Computed values

[HSE06] Zn2AuNb [Cmmm]: density of states N(E) averaged over approximately E_F ± 0.4 eV = 0.335 states/eV per atom
[PBEsol] ordered Ta0.5Nb0.5C [P2/m], P2/m ordering: density of states N(E) averaged over approximately E_F ± 0.4 eV = 0.333 states/eV per atom
[TM] La9ScSn2 [P4/mmm]: density of states N(E) averaged over approximately E_F ± 0.4 eV = 1.340 states/eV per atom
[PBEsol] NiPdAuZn3 [I4/mmm], +0.75% biaxial strain in the (110) plane: density of states N(E) averaged over approximately E_F ± 0.4 eV = 0.314 states/eV per atom, strain energy per atom = 0.900 meV atom⁻¹, mean biaxial stress (tension positive) = 1.526 GPa
[HSE06] TaSe3 [P21/m]: density of states N(E) averaged over approximately E_F ± 0.4 eV = 0.120 states/eV per atom
[r2SCAN] BaSr3Ag4In4 [Pm]: density of states N(E) averaged over approximately E_F ± 0.4 eV = 0.547 states/eV per atom
[r²SCAN+SOC] LaYSb [P4/nmm]: density of states N(E) averaged over approximately E_F ± 0.4 eV = 0.905 states/eV per atom
[PBEsol] Ga6Zn3Au5Ag [P31m], middle one of the dopant pairs: density of states N(E) averaged over approximately E_F ± 0.4 eV = 0.357 states/eV per atom
[PBEsol] ZrAuInSn [Pmmm], neutral Zr vacancy, 32-atom cell: density of states N(E) averaged over approximately E_F ± 0.4 eV = 0.424 states/eV per atom
[r2SCAN] AlFeO4 [P21/c], fixed RuAlO4 cell: density of states N(E) averaged over approximately E_F ± 0.4 eV = 0.152 states/eV per atom, spin polarization ratio near the Fermi energy = -20.95 %, maximum atom-resolved spin moment = 2.395 Bohr magnetons
[PBEsol] L12 TiPd3 [Pm-3m], Ru substituting for Ti, 1 in 8: density of states N(E) averaged over approximately E_F ± 0.4 eV = 0.481 states/eV per atom, spin polarization ratio near the Fermi energy = -14.74 %, total magnetic moment per cell = 3.901 Bohr magnetons, maximum atom-resolved spin moment = 2.162 Bohr magnetons
[TM] Pt9FeZr2 [P4/mmm] (remark: not the ground state): density of states N(E) averaged over approximately E_F ± 0.4 eV = 0.568 states/eV per atom, spin polarization ratio near the Fermi energy = -24.66 %, maximum atom-resolved spin moment = 3.440 Bohr magnetons
[r2SCAN] Al2Ga6N5As3 [P1], neutral V_N (site 1 of 5), 32-site supercell: density of states N(E) averaged over approximately E_F ± 0.4 eV = 0.106 states/eV per atom
[rSCAN] TaSi5CGe5 [P3m1]: density of states N(E) averaged over approximately E_F ± 0.4 eV = 0.370 states/eV per atom
[HSE06] Sn2La6ON [Fm-3m]: density of states N(E) averaged over approximately E_F ± 0.4 eV = 0.647 states/eV per atom, Voigt–Reuss–Hill shear modulus = 42.81 GPa, E_VRH = 107.9 GPa, frequency of the highest optical mode at Γ in the computed cell = 360.2 1/cm, formation energy referenced to the Pm-3m phases of La3SnO and La3SnN = -15.92 meV atom⁻¹, VRH Poisson's ratio = 0.260
[vdW-DF2] Sn4AuSb5 [Fmmm]: density of states N(E) averaged over approximately E_F ± 0.4 eV = 0.547 states/eV per atom